DFT results

Crystal & Space group & Functional & Remark & Magnetic moment [μB per formula unit] \\
\hline
FeN (iron mononitride) & F4̄3m & r²SCAN & - & 0.00 \\
Sc(CN2)F & Pmmm & r²SCAN & - & 0.00 \\
Ca₆HgPoO₂ & Fm3̄m & r²SCAN & - & 0.00 \\
Mn₂Co₁₂Ir₁₂B & P3 & r²SCAN & the magnetic order is undecided & 27.88 \\
CoPd4C & P21/c & PBE & another spin order may be lower & 1.25 \\
Fe₃PbGe₂ & P6̄m2 & r²SCAN & another spin order may be lower & 7.40 \\
V₄SiAs₄ & Pmmn & r2SCAN+rVV10 & - & 0.05 \\
MgFeGaTe₄ & Pm & r²SCAN & - & 0.00 \\
Sc₂Fe₂Br & P6₃/mmc & r²SCAN & the magnetic order is undecided & 0.00 \\
MnWIr₆ & P6̄m2 & HSE06 & not the ground state & 3.20 \\
CuNbO₃ & C2/m & r2SCAN+U & - & 0.00 \\
ScSiS & P3m1 & PBEsol & - & 0.00 \\